Computed values

- Sn3La5N (P6_3/mcm), 119Sn Mössbauer spectrum: DFT (r2SCAN) isomer shift against CaSnO3 or SnO2 (Sn) 1.93 mm/s, quadrupole splitting (Sn) -0.87 mm/s, field gradient Vzz (Sn) 10.2 ×10²¹ V/m², field gradient's asymmetry (Sn) 0.33
- SnInRu2 (Fm-3m), 119Sn Mössbauer spectrum: DFT (r2SCAN) isomer shift against CaSnO3 or SnO2 (Sn) 1.20 mm/s, quadrupole splitting (Sn) 0.00 mm/s
- SnAlNb14 (P4/mmm), 119Sn Mössbauer spectrum: DFT (r2SCAN) isomer shift against CaSnO3 or SnO2 (Sn) 1.42 mm/s, quadrupole splitting (Sn) 0.00 mm/s, field gradient Vzz (Sn) -0.048 ×10²¹ V/m², field gradient's asymmetry (Sn) 0.00
- SnSb3Se6 (P2_1/m), 119Sn Mössbauer spectrum: r2SCAN+rVV10 isomer shift against CaSnO3 or SnO2 (Sn) 3.32 mm/s, quadrupole splitting (Sn) 0.36 mm/s, field gradient Vzz (Sn) -4.39 ×10²¹ V/m², field gradient's asymmetry (Sn) 0.00
- SnZrGe2O7 (C2), 119Sn Mössbauer spectrum: DFT (r2SCAN) isomer shift against CaSnO3 or SnO2 (Sn) 4.10 mm/s, quadrupole splitting (Sn) -1.40 mm/s, field gradient Vzz (Sn) 15.6 ×10²¹ V/m², field gradient's asymmetry (Sn) 0.72
- SnInPd4Y2 (P-3m1), 119Sn Mössbauer spectrum: DFT (r2SCAN) isomer shift against CaSnO3 or SnO2 (Sn) 1.64 mm/s, quadrupole splitting (Sn) -1.19 mm/s, field gradient Vzz (Sn) 14.4 ×10²¹ V/m², field gradient's asymmetry (Sn) 0.00
- Sn2Pd4MgSc (R-3m), 119Sn Mössbauer spectrum: DFT (r2SCAN) isomer shift against CaSnO3 or SnO2 (Sn) 1.44 mm/s, quadrupole splitting (Sn) 0.01 mm/s, field gradient Vzz (Sn) -0.097 ×10²¹ V/m², field gradient's asymmetry (Sn) 0.00
- Sn2Rh3Y (P6mm), 119Sn Mössbauer spectrum: DFT (r2SCAN) isomer shift against CaSnO3 or SnO2 (Sn) 1.55 mm/s, quadrupole splitting (Sn) 1.61 mm/s, field gradient Vzz (Sn) -19.4 ×10²¹ V/m², field gradient's asymmetry (Sn) 0.00
- SnSbSe2Br (P2_1/m), 119Sn Mössbauer spectrum: r2SCAN+rVV10 isomer shift against CaSnO3 or SnO2 (Sn) 3.59 mm/s, quadrupole splitting (Sn) 0.78 mm/s, field gradient Vzz (Sn) -9.28 ×10²¹ V/m², field gradient's asymmetry (Sn) 0.25
- La4SnCBi (Cmcm), 119Sn Mössbauer spectrum: DFT (r2SCAN) isomer shift against CaSnO3 or SnO2 (Sn) 1.84 mm/s, quadrupole splitting (Sn) 0.60 mm/s, field gradient Vzz (Sn) -7.24 ×10²¹ V/m², field gradient's asymmetry (Sn) 0.16
- SnNbZrC (P-3m1), 119Sn Mössbauer spectrum: DFT (r2SCAN) isomer shift against CaSnO3 or SnO2 (Sn) 2.00 mm/s, quadrupole splitting (Sn) 2.32 mm/s, field gradient Vzz (Sn) -28.0 ×10²¹ V/m², field gradient's asymmetry (Sn) 0.00
- stannite-type SnZnCu2Se4, 119Sn Mössbauer spectrum: DFT (r2SCAN) isomer shift against CaSnO3 or SnO2 (Sn) 1.92 mm/s, quadrupole splitting (Sn) -0.10 mm/s, field gradient Vzz (Sn) 1.22 ×10²¹ V/m², field gradient's asymmetry (Sn) 0.00